Computed values

At the r2SCAN+rVV10 with HSE06 band edges level, a Ba_Rb center in rhombohedral YRbS₂ in R3̄m, no. 166 shows an ε(1+/0) − Ev of 3.20 eV and an Ec − ε(1+/0) of 0.07 eV.
At the r2SCAN with HSE06 band edges level, a Bi_S center in rhombohedral silver bismuth disulfide (AgBiS₂) in R3̄m, no. 166 (remark: further charges may be stable) shows an ε(3+/1-) − Ev of 0.34 eV and an Ec − ε(3+/1-) of 0.77 eV.
At the r2SCAN+rVV10 with HSE06 band edges level, Cr on Pd's site in PdGeO4 in C2/m shows an ε(2+/1+) − Ev of 0.21 eV, an Ec − ε(2+/1+) of 2.90 eV, an ε(1+/0) − Ev of 0.79 eV, an Ec − ε(1+/0) of 2.32 eV, an ε(0/1-) − Ev of 2.08 eV and an Ec − ε(0/1-) of 1.03 eV.
According to HSE, the (Nᵢ + Nᵢ) complex in m-hafnia (remark: N_i–N_i(+6) may not be converged) has an ε(6+/4+) − Ev of 0.33 eV and an Ec − ε(6+/4+) of 5.35 eV.
According to HSE, a Sn_Bi center in monoclinic Mo₂InBi₃O₁₂ in C2/c, no. 15 (reduced coordinates (0, 0.16, 0.25), position 4e) has an ε(1+/0) − Ev of 1.83 eV, an Ec − ε(1+/0) of 2.12 eV, an ε(0/1-) − Ev of 1.90 eV and an Ec − ε(0/1-) of 2.05 eV.
At the PBE0 level, the (W_Hf + La_Zr) complex in ordered Hf₀.₅Zr₀.₅O₂ in Pc, no. 7 (atomically ordered alloy) (remark: some electrons of La_Zr–W_Hf(-5) may be the host's own; La_Zr–W_Hf(-5) may not be converged; La_Zr–W_Hf(-7) may not be converged; some electrons of La_Zr–W_Hf(-7) may be the host's own; the host may rearrange around La_Zr–W_Hf(-7)) shows an ε(5-/7-) − Ev of 5.98 eV.
At the r2SCAN with HSE06 band edges level, a Hᵢ center in triclinic BiY₃O₇ in P1̄, no. 2 (remark: further charges may be stable) shows an ε(1+/1-) − Ev of 2.10 eV and an Ec − ε(1+/1-) of 0.95 eV.
According to r2SCAN with HSE06 band edges, a C_O center in orthorhombic Al₄BaO₇ in Pmn2₁, no. 31 (site 4b, x/a = 0.22, y/b = 0.86, z/c = 0.33) has an ε(4+/3+) − Ev of 1.99 eV, an Ec − ε(4+/3+) of 4.07 eV, an ε(1-/2-) − Ev of 4.42 eV and an Ec − ε(1-/2-) of 1.64 eV.
According to DD-RSH-CAM, Se vacancy in monoclinic As2Se3 in P21/c (site 4e at 0.13 0.62 0.6) (remark: further charges may be stable) has an ε(2+/0) − Ev of 0.47 eV, an Ec − ε(2+/0) of 1.77 eV, an ε(0/2-) − Ev of 1.91 eV and an Ec − ε(0/2-) of 0.34 eV.
At the HSE level, Cu on Sr's site in SrCuSb in P63/mmc shows an ε(0/1-) − Ev of 0.00 eV and an Ec − ε(0/1-) of 0.40 eV.
According to HSE, a Sb_Si center in amorphous O₀.₄₅₄₅Si₀.₃₆₃₆N₀.₁₈₁₈ (mean value for the sites sampled) (remark: this method failed its lab check in oxides; a learned potential made the glass; HSE06 spreads holes too much in silica) has an ε(1+/0) − Ev of 1.52 eV, an Ec − ε(1+/0) of 3.94 eV, an ε(0/1-) − Ev of 1.93 eV, an Ec − ε(0/1-) of 3.52 eV, an ε(1+/1-) − Ev of 1.73 eV and an Ec − ε(1+/1-) of 3.73 eV.
At the DD-RSH-CAM level, a V_Cu center in monoclinic Al₂Cu₂Se₃S in C2, no. 5 shows an ε(0/1-) − Ev of 0.12 eV and an Ec − ε(0/1-) of 3.09 eV.
According to HSE, a Mg_Cu center in monoclinic GaIn₂Cu₃Se₆ in C2, no. 5 (site 2b, x/a = 0, y/b = 0.25, z/c = 0.5) has an ε(1+/0) − Ev of 0.95 eV and an Ec − ε(1+/0) of 0.00 eV.
At the HSE level, a Mg_Al center in orthorhombic AlCa₃P₃ in Pnma, no. 62 (remark: further charges may be stable) shows an ε(0/1-) − Ev of 0.09 eV and an Ec − ε(0/1-) of 1.47 eV.
According to HSE, a W_Sb center in trigonal Mg₄Sb₂O₉ in P3̄c1, no. 165 (remark: further charges may be stable) has an ε(1+/0) − Ev of 4.00 eV and an Ec − ε(1+/0) of 0.82 eV.
According to r²SCAN, a V_Si center in 4H-silicon carbide in P6₃mc, no. 186 (remark: v_Si can rearrange into a lower defect) has an ε(0/1-) − Ev of 0.90 eV, an ε(1-/2-) − Ev of 2.03 eV and an ε(2-/3-) − Ev of 2.34 eV.
According to HSE, a V_Mg center in orthorhombic ordered Mg₀.₂₅Zn₀.₇₅O in Pmn2₁, no. 31 has an ε(1-/2-) − Ev of 1.51 eV and an Ec − ε(1-/2-) of 1.69 eV.
According to HSE, a Cᵢ center in amorphous O₀.₆Sc₀.₄ (mean value for the sites sampled) (remark: this method failed its lab check; a learned potential made the glass; often metastable) has an ε(1+/0) − Ev of 3.52 eV and an Ec − ε(1+/0) of 1.97 eV.
At the HSE level, O on As's site in ZnGa2SiAs4 in I-42m shows an ε(1+/1-) − Ev of 0.90 eV and an Ec − ε(1+/1-) of 0.77 eV.
At the PBE0 level, the (V_Ge + As_Ge) complex in argutite (germania) (remark: As_Ge–v_Ge can rearrange into a lower defect) shows an ε(2-/3-) − Ev of 2.16 eV.
According to r²SCAN, a Ge_Al center in amorphous O₀.₆Al₀.₄ (mean value for the sites sampled) (remark: the same calculation in HSE06 failed its lab check; a learned potential made the glass) has an ε(1+/0) − Ev of 2.91 eV, an ε(0/1-) − Ev of 2.20 eV and an ε(1+/1-) − Ev of 2.55 eV.
At the DD-RSH-CAM level, S on In's site in In2S3 in I41/amd (site 16h at 0 0.02 0.67) (remark: further charges may be stable) shows an ε(1+/0) − Ev of 1.58 eV and an Ec − ε(1+/0) of 0.67 eV.
According to r2SCAN with HSE06 band edges, Mo on V's site in V2Te2O9 in P21/c (site 4e at -0.0 0.25 0.04) (remark: further charges may be stable) has an ε(1+/0) − Ev of 2.38 eV and an Ec − ε(1+/0) of 0.85 eV.
At the HSE level, the (P_S + F_S) complex in molybdenite (molybdenum disulphide) in P6₃/mmc, no. 194 shows an ε(0/1-) − Ev of 1.00 eV and an Ec − ε(0/1-) of 0.43 eV.
At the r2SCAN+rVV10 with HSE06 band edges level, Mg on Al's site in DyAl3Cl12 in P3112 (site 3b at 0.93 0.07 5/6) (remark: further charges may be stable; 4f levels left out) shows an ε(0/1-) − Ev of 1.78 eV and an Ec − ε(0/1-) of 3.92 eV.
According to r2SCAN with HSE06 band edges, a Mo_La center in tetragonal MoLa₂O₆ in I4₁/acd, no. 142 has an ε(3+/2+) − Ev of 2.45 eV, an Ec − ε(3+/2+) of 1.55 eV, an ε(2+/1+) − Ev of 2.49 eV, an Ec − ε(2+/1+) of 1.51 eV, an ε(1+/0) − Ev of 3.37 eV and an Ec − ε(1+/0) of 0.63 eV.
According to r2SCAN with HSE06 band edges, a Sc_Ag center in trigonal ScAgSe₂ in P3̄m1, no. 164 (remark: further charges may be stable) has an ε(2+/1+) − Ev of 1.10 eV and an Ec − ε(2+/1+) of 0.42 eV.
According to HSE, S on Al's site in Ag2Al2Te3S in C2 has an ε(1-/2-) − Ev of 1.50 eV, an Ec − ε(1-/2-) of 0.65 eV, an ε(2-/3-) − Ev of 1.74 eV and an Ec − ε(2-/3-) of 0.41 eV.
According to HSE, Dy on Ca's site in Ca3AsCl3 in Pm-3m (remark: further charges may be stable; 4f levels left out) has an ε(1+/0) − Ev of 2.41 eV and an Ec − ε(1+/0) of 0.31 eV.
According to HSE, an Oᵢ center in monoclinic calcium dihydrogen diphosphate (CaH₂P₂O₇) in C2/c, no. 15 (remark: further charges may be stable) has an ε(2+/1+) − Ev of 0.51 eV, an Ec − ε(2+/1+) of 7.19 eV, an ε(1+/0) − Ev of 2.21 eV, an Ec − ε(1+/0) of 5.49 eV, an ε(0/2-) − Ev of 3.09 eV and an Ec − ε(0/2-) of 4.61 eV.
According to r2SCAN with HSE06 band edges, C on O's site in Sr2GeO4 in Fddd (remark: further charges may be stable) has an ε(1+/0) − Ev of 2.99 eV, an Ec − ε(1+/0) of 2.24 eV, an ε(0/1-) − Ev of 3.70 eV, an Ec − ε(0/1-) of 1.53 eV, an ε(1-/2-) − Ev of 4.86 eV and an Ec − ε(1-/2-) of 0.37 eV.
At the r2SCAN with HSE06 band edges level, F on O's site in Sr2Zn2O2SeS in P3m1 (site 1c at 2/3 1/3 0.94) (remark: further charges may be stable) shows an ε(1+/1-) − Ev of 2.92 eV and an Ec − ε(1+/1-) of 0.18 eV.